First-principles data

Task: estimate the r2SCAN result for Lu3SnC (Pm-3m).
Answer: total spin moment per formula unit 0.00 μB

Task: estimate the r2SCAN+rVV10 result for Ni(SCN)2 (nickel dithiocyanate) (C2/m, monoclinic) (remark: the magnetic order is undecided).
Answer: total spin moment per formula unit 2.00 μB

Q: What does r2SCAN give for the gold mercury lead antimonide Au4HgPbSb2 (Pm, monoclinic)?
A: The total spin moment per formula unit is 0.00 μB.

Q: What does WC give for the sodium molybdenum fluoride Na2MoF5 (P4/mmm, tetragonal) (remark: not the ground state)?
A: The total spin moment per formula unit is 3.00 μB.

Task: estimate the r2SCAN result for V4WIr5 intermetallic (P4/mmm, tetragonal).
Answer: total spin moment per formula unit 1.63 μB

Q: What does r2SCAN+D3(BJ)-ATM give for Li2RuBr6 (P-31m) (remark: other calculations of this phase find no net moment)?
A: The total spin moment per formula unit is 2.00 μB.

Q: What does PBEsol give for L12 VPt3?
A: The total spin moment per formula unit is 1.29 μB.

Task: estimate the PBE result for tetragonal BiCoO3 (P4mm).
Answer: total spin moment per formula unit 0.00 μB

Q: What does r2SCAN give for La2CoAl4Ge2 (I4/mmm)?
A: The total spin moment per formula unit is 0.89 μB.

Task: estimate the PBE result for the manganese palladium silicide Mn2Pd3Si2 (Pbam, orthorhombic) (remark: another spin order may be lower).
Answer: total spin moment per formula unit 7.59 μB

Q: What does r2SCAN give for the barium niobium oxide Ba3Nb10O20 (P2/m, monoclinic)?
A: The total spin moment per formula unit is 0.00 μB.

Task: estimate the r2SCAN result for the tantalum vanadium germanide TaVGe2 (Pm, monoclinic).
Answer: total spin moment per formula unit 0.00 μB

Task: estimate the r2SCAN result for U2TiO6 (Ccce) (remark: the magnetic order is undecided).
Answer: total spin moment per formula unit 4.00 μB

Task: estimate the r2SCAN result for CuSeCN (R3m).
Answer: total spin moment per formula unit 0.00 μB

Q: What does r2SCAN give for Mn2Al13 intermetallic (P-1, triclinic)?
A: The total spin moment per formula unit is 0.00 μB.

Q: What does r2SCAN give for Li2Cu4AlAsCl (P4/nmm, tetragonal)?
A: The total spin moment per formula unit is 0.00 μB.

Q: What does r2SCAN+rVV10 give for Bi4Te5S (R-3m, rhombohedral)?
A: The total spin moment per formula unit is 0.00 μB.

Q: What does r2SCAN+D4 give for Mo3B2Se9 (P-62m)?
A: The total spin moment per formula unit is 0.00 μB.

Task: estimate the r2SCAN result for V8Co intermetallic (I4/mmm, tetragonal).
Answer: total spin moment per formula unit 0.49 μB

Task: estimate the r2SCAN+rVV10 result for CaSiO(OH)3Cl (P3, trigonal).
Answer: total spin moment per formula unit 0.00 μB

Task: estimate the r2SCAN result for CoGe2Si2 (P4bm, tetragonal).
Answer: total spin moment per formula unit 0.00 μB

Task: estimate the r2SCAN+U result for the zirconium vanadium oxide ZrV3O8 (Pc, monoclinic).
Answer: total spin moment per formula unit 3.0 μB

Task: estimate the PBE result for SbVAs2I2 (P-6m2, hexagonal) (remark: another spin order may be lower).
Answer: total spin moment per formula unit 0.97 μB

Task: estimate the r2SCAN+D4 result for Bi7RhGe8Te20 (P3m1, trigonal).
Answer: total spin moment per formula unit 0.00 μB